1. As2TeSe2 in No. 160: r2SCAN and r2SCAN+rVV10 ε(0) 699.0
2. Be2Ge2AsP3 in C2, As on P's site, site 4c at 0.25 0.26 0.77, in the growth that favours it most: r2SCAN with HSE06 band edges defect formation enthalpy with the Fermi energy at midgap 0.05 eV
3. BaCuPdF6 in No. 5: DFT (r2SCAN) electron density-of-states effective mass 13 mₑ, effective DOS Nc (T = 300 K) 1.2e+21 cm⁻³, splitting between the lowest CB and the next like-spin CB 2.50 eV, energy offset to the CBM of the other spin channel 0.50 eV, m*_DOS,h 25 mₑ, VB effective density of states at 300 K 3.1e+21 cm⁻³
4. YNiO2 in P4/mmm, on the lattice of LaNiO2: AM05+U average DOS within approximately ±0.2 eV of the Fermi level 0.336 states/eV per atom, mean Fermi velocity ⟨vF⟩ 4.712 10⁵ m/s
5. MnFeNi4 in No. 12: r2SCAN+SOC spin-only saturation magnetization μ₀M_s 1.56 T
6. La2Ni4SnP3 in P-4m2: DFT (r2SCAN) absorption cross section per unit volume of a small sphere in water from 400 to 700 nm 16 μm²/μm³, absorption cross section per unit volume of a small sphere in water from 700 to 1350 nm 7.6 μm²/μm³
7. Li3FeAl2O6 in C2/m: r2SCAN+U first-neighbor distance r(Al–O) 1.92 Å, first-neighbor distance r(Fe–O) 2.01 Å, first-neighbor distance r(Li–O) 2.05 Å
8. CrFe2Rh in No. 119: DFT (r2SCAN) bulk modulus B0 162 GPa